Simulation summary

crystal	symmetry	theory	remark	result
cubic Ca4Ga6O13	I-43m	r2SCAN	-	cell volume (46 atoms) 726.5 Å³; volume per atom 15.79 Å³
hexagonal Al2B6Mg	P6/mmm	SCAN	-	cell volume V 77.92 Å³; number of atoms in the cell 9; volume per atom 8.657 Å³
trigonal GeLaLuN2O2	P3m1	MACE-MPA-0 (machine-learned potential)	-	volume of the conventional unit cell (7 atoms) 116.1 Å³
tetragonal LaNiSc2	P4/mmm	PBEsol	-	cell volume V 86.93 Å³; number of atoms in the cell 4; volume per atom 21.73 Å³
monoclinic AsAuSe4	C2/c	SevenNet-l3i5 (machine-learned potential)	doubtful: it relaxed to a cell whose proportions differ from the given one's by over 8%	unit cell volume (Z = 4) 661.2 Å³; volume per atom 27.55 Å³
GaB3P4	Amm2	PET-MAD-S 1.6 (machine-learned potential)	-	unit cell volume (Z = 2) 230.6 Å³; volume per atom 14.41 Å³
SnMo2O6	C2/c	r2SCAN+U+rVV10	-	cell volume (Z = 4) 445.0 Å³; volume per atom 12.36 Å³
trigonal AsB2In2P3	P3m1	PBEsol	doubtful: it relaxed to a cell whose proportions differ from the given one's by over 8%	volume of the conventional unit cell 135.2 Å³; number of atoms in the cell 8; volume per atom 16.90 Å³